Computed values

Crystal, Space group, Case, Functional, Result
tetragonal AgLaSb2, No. 129, -, r2SCAN, ρ (I ∥ a) at 300 K 20 μΩ·cm; ρ (I ∥ c) at 300 K 420 μΩ·cm
orthorhombic Ga2ZnPtCa, No. 44, -, r2SCAN, V/N 19.0 Å^3/atom
C6H5ClN2, P-1, -, HISS, calculated VBM–CBM gap 4.03 eV
InGa4PSb4, R3m, -, r2SCAN, E_f -0.21 eV atom⁻¹
orthorhombic TaTi2B4, No. 71, -, r2SCAN, average interband dielectric loss factor ε″ over the 800–2500 nm band 28
alpha-titanium, No. 194, under biaxial strain of +2.4% in the (10-10) plane, r2SCAN, lowest q = 0 optical phonon frequency ν_opt (minus sign if imaginary) 137.2 1/cm
MoN2, P63/mmc, "P on N's site, in equilibrium with the phases into which the crystal would decompose", r²SCAN with HSE06 band edges, "E_f(q = 0, E_F = E_VBM) 2.76 eV"
orthorhombic PtW, No. 51, -, sX-LDA, calculated VBM–CBM gap 0.00 eV